tetragonal NiRuSb₂Zr₂ (I-42d); r²SCAN; unit-cell volume (24 atoms): 479.5 Å³